Computed values

intermetallic Ba₂Pt₄Zn₃Ga in P-4m2
functional: r2SCAN meta-GGA
Bader volume averaged over Ba sites: 23.9 Å^3
Bader volume averaged over Pt sites: 25.4 Å^3
Bader volume averaged over Zn sites: 14.1 Å^3
Bader volume averaged over Ga sites: 15.3 Å^3

RbMgInAs2 in C2/m
functional: r2SCAN+rVV10
Bader volume averaged over Rb sites: 31.2 Å^3
Bader volume averaged over Mg sites: 6.7 Å^3
Bader volume averaged over In sites: 24.8 Å^3
Bader volume averaged over As sites: 43.0 Å^3